DFT results

* CsScV<sub>2</sub>S<sub>7</sub> [C2]: r²SCAN+rVV10 E<sub>form</sub> -1.3 eV per atom
* RuPN [Pmn2<sub>1</sub>]: r2SCAN (remark: doubtful) E<sub>form</sub> -0.3 eV per atom
* RbScBr3 [P63/mmc]: r²SCAN+rVV10 E<sub>form</sub> -1.9 eV per atom
* defect chalcopyrite zinc indium selenide: r²SCAN+rVV10 E<sub>form</sub> -0.7 eV per atom
* Ti<sub>2</sub>Mo<sub>2</sub>In [I4/mmm]: r2SCAN E<sub>form</sub> -0.2 eV per atom
* Sr<sub>2</sub>HfPt<sub>4</sub>Ga<sub>3</sub> [P-4m2]: mBEEF (remark: doubtful: it includes the strain energy of another functional's geometry) E<sub>form</sub> -1.0 eV per atom
* Zr4TaC3N2 [R-3m]: PBEsol E<sub>form</sub> -1.3 eV per atom
* La<sub>10</sub>MgTi<sub>7</sub>O<sub>30</sub> [P3]: r2SCAN E<sub>form</sub> -3.6 eV per atom
* CaHg<sub>3</sub>Sn [Pm-3m]: r2SCAN E<sub>form</sub> -0.3 eV per atom
* Nb<sub>3</sub>Te<sub>0.25</sub>Au<sub>0.75</sub> [Pm-3n], substitutionally disordered alloy: r2SCAN E<sub>form</sub> -0.1 eV per atom
* LiC<sub>2</sub>HO<sub>4</sub>·H<sub>2</sub>O [P1]: r²SCAN+rVV10 E<sub>form</sub> -1.3 eV per atom
* K2TlCu2Cl6 [P-1]: r²SCAN+rVV10 E<sub>form</sub> -1.4 eV per atom
* Mg<sub>2</sub>SnGeO<sub>6</sub> [R3]: r2SCAN E<sub>form</sub> -2.3 eV per atom
* Mn5Pt [Cmmm]: AM05 (remark: doubtful: it includes the strain energy of another functional's geometry) E<sub>form</sub> 0.0 eV per atom
* OsTlOCl4 [C2/m], sheet, 1 layer: SevenNet-0 (machine-learned potential) (remark: doubtful: it includes the strain energy of another functional's geometry) E<sub>form</sub> -0.9 eV per atom
* Sn3(AsO4)F3 [R3]: r2SCAN E<sub>form</sub> -1.8 eV per atom
* Sr<sub>3</sub>Fe<sub>2</sub>O<sub>4</sub>F<sub>2</sub> [I4/mmm]: r2SCAN E<sub>form</sub> -2.7 eV per atom
* orthorhombic TiPd martensite: MS2 E<sub>form</sub> -0.6 eV per atom
* Y3CrPt12 [P4/mmm]: r2SCAN E<sub>form</sub> -0.9 eV per atom
* cubic langbeinite Na<sub>2</sub>Mg<sub>2</sub>(SO<sub>4</sub>)<sub>3</sub>: r2SCAN E<sub>form</sub> -2.0 eV per atom
* C<sub>9</sub>H<sub>14</sub>O<sub>5</sub> [P2<sub>1</sub>]: r²SCAN+rVV10 E<sub>form</sub> -0.4 eV per atom
* MnFe<sub>5</sub> [Amm2]: r2SCAN E<sub>form</sub> 0.1 eV per atom
* stishovite (silica) [P4<sub>2</sub>/mnm]: PBE0 E<sub>form</sub> -2.8 eV per atom; vs measured: formation enthalpy -874.4 kJ/mol (stishovite, 298 K)
* Ca<sub>3</sub>Cu<sub>2</sub>Ga<sub>9</sub> [Immm]: r2SCAN E<sub>form</sub> -0.4 eV per atom